{"compound": "CoAl2Cr3S8", "space_group": "R3m", "system": "at 600 K", "method": "DFT (r2SCAN)", "κ_lat (a axis) [W/(m·K)]": 6.3, "b-axis lattice thermal conductivity [W/(m·K)]": 6.3, "c-axis lattice thermal conductivity [W/(m·K)]": 5.2}
{"compound": "SrPt2O6", "space_group": "P-31m", "system": "at 300 K", "method": "DFT (r2SCAN)", "remark": "metallic, and in good metals electrons carry most of the heat; the lattice part leaves out scattering by electrons, so may be too high", "κ_lat (a axis) [W/(m·K)]": 9.4, "b-axis lattice thermal conductivity [W/(m·K)]": 9.4, "c-axis lattice thermal conductivity [W/(m·K)]": 3.1}
{"compound": "Rh2O3(II)-type alumina", "system": "evaluated at temperature T = 300 K", "method": "DFT (r2SCAN)", "phonon thermal conductivity (κph) [W/(m·K)]": 21, "isotopically pure κph [W/(m·K)]": 21, "lattice thermal conductivity of a polycrystal with 100 nm grains [W/(m·K)]": 14, "phononic thermal diffusivity [mm²/s]": 6.5, "volumetric heat capacity at constant volume [MJ/(m³ K)]": 3.19, "mode-heat-capacity-weighted average anharmonic linewidth as a percentage of frequency": 0.87, "measured": "Al2O3 (sapphire (α), R-3c): thermal conductivity = 30 W/(m K) (300 K)"}